Q: What does r2SCAN + SOC give for O₆Se₂Te [R3, #146]?
A: The valence-band spin splitting Δv is 6 meV, the spin-splitting coefficient αVB is 0.19 eV Å, the conduction-band spin splitting Δc is 100 meV and the coefficient α of the linear-in-k spin splitting in the conduction band is 0.65 eV Å.

Task: estimate the HSE06 result for Sn3SbF9 [Pbcm].
Answer: calculated energy band gap 4.5 eV

Task: estimate the r2SCAN+rVV10 result for CuNb₂S₆ [C2/m, #12].
Answer: maximum ρλ over the transport axes 135 ×10⁻¹⁶ Ω m²

Experimentally, CuSeO3 (phase not stated) at ambient pressure has a band gap of 3.9 eV.
Task: estimate the evGW0@r2SCAN result for CuSeO3 [P-1] (at 2 GPa) (remark: not the ground state).
Answer: calculated energy band gap 3.7 eV

Task: estimate the r2SCAN shifted to the HSE06 gap result for BaO₁₂P₂W₂ [P2₁/c, #14].
Answer: n (λ = 589 nm, E at 3° to a) 1.81, refractive index at 589 nm for light polarized along b 1.88 and n(589 nm) nearly ⊥ ab 1.97

Task: estimate the r2SCAN+U result for CoFeGe2O6 [C2/c].
Answer: EFG tensor eigenvalue Vzz for Co 8.43 ×10²¹ V/m², asymmetry parameter η of the Co EFG tensor 0.80, absolute value of the nuclear quadrupole coupling constant of cobalt 85.6 MHz, highest ν_NQR(Co) 17.1 MHz, EFG tensor eigenvalue Vzz for Fe 18.3 ×10²¹ V/m² and asymmetry parameter η of the Fe EFG tensor 0.31

Task: estimate the r2SCAN result for Ni₉Si₂Sn [P4/mmm, #123].
Answer: V/N 11 A^3/atom

Q: What does HSE06 give for AgCuSe₂ [C2/m, #12]?
A: The calculated energy band gap is 0.0 eV.

Task: estimate the HSE06 result for the BaIn₂S₂Te₂(001) surface [Cccm, #66] (terminated by a half-occupied layer of Ba over Te, from the bulk band edges).
Answer: surface ionization energy 4.8 eV

Q: What does r2SCAN give for Al₂AuPtZr₂ [P6̄m2, #187]?
A: The Zr 4d PDOS at EF (states/eV/Zr atom) is 0.81, the Pt 5d PDOS at EF (states/eV/Pt atom) is 0.24, the Au 5d PDOS at EF (states/eV/Au atom) is 0.11 and the Al 3p PDOS at EF (states/eV/Al atom) is 0.25.

Task: estimate the r2SCAN result for half-Heusler AuErPb.
Answer: absorptive part of the interband relative permittivity at 0.5 eV 9.6, absorptive part of the interband relative permittivity at 0.75 eV 12, absorptive part of the interband relative permittivity at 1 eV 12, absorptive part of the interband relative permittivity at 1.25 eV 14, absorptive part of the interband relative permittivity at 1.5 eV 22 and absorptive part of the interband relative permittivity at 2 eV 32

Q: What does SevenNet-0 (machine-learned potential) give for CN₄TaV₄ [P3m1, #156]?
A: The lowest zone-centre optic mode frequency (negative when imaginary) is 56.22 1/cm.

Task: estimate the r2SCAN result for Al₅Ga₆Mg [C2/m, #12].
Answer: unscreened plasma frequency 9.75 eV, vF,rms 13.1 ×10⁵ m/s, resistivity–mean free path product (ρλ) 7.21 ×10⁻¹⁶ Ω m², ωp,min 9.41 eV, maximum plasma energy ħω_p 10.26 eV and product of resistivity and electron mean free path along the most favourable axis 6.53 ×10⁻¹⁶ Ω m²

Task: estimate the r2SCAN result for RbAg3In2 [Cmcm].
Answer: shear modulus G 17 GPa and Young's modulus (Y) 44 GPa

Task: estimate the HSE06 result for Cl₅FeW [C2/c, #15].
Answer: magnitude of the largest Fe magnetic moment within atomic spheres 3.57 μ_B and magnitude of the largest W magnetic moment within atomic spheres 1.80 μ_B

Task: estimate the DD-RSH-CAM result for GeHfN₄Sn₂ [Cm, #8].
Answer: calculated energy band gap 1.9 eV